1. Ca2Pt3ZnGe4 [P-4m2]: r2SCAN reflectance at 450 nm 43 %, reflectance at 550 nm 53 %, reflectance at 633 nm 60 %, reflectance at 650 nm 60 %
2. Ag3SF [P21/c]: r2SCAN ΔHf -0.55 eV/atom
3. Sr₂Pt₄Ge₃Sb [P-4m2, no. 115]: r2SCAN ΔHf -0.83 eV/atom
4. BaPt₂O₄ [I4₁/a, no. 88]: HSE06 calculated E_gap 0.00 eV
5. hexagonal Hf₅Ge₃(10-10)/cubic ZnS(110): r2SCAN+rVV10 (remark: this method failed a lab check: work of separation) interfacial work of separation 2.53 J/m2
6. Ca₂Mg₃Ag₂ [C2/m, no. 12]: r2SCAN ΔHf -0.23 eV/atom
7. Sr₂BN₂Cl [Pnma, no. 62]: r2SCAN effective electron mass in the b direction 0.38 mₑ, electron effective mass along the a axis 0.45 mₑ, effective electron mass in the c direction 0.48 mₑ
8. Ca₂Rh₃PtGe₄ [P-4m2, no. 115]: r2SCAN NN Rh–Ge separation 2.44 angstrom, NN Pt–Ge separation 2.51 angstrom, NN Ca–Rh separation 3.19 angstrom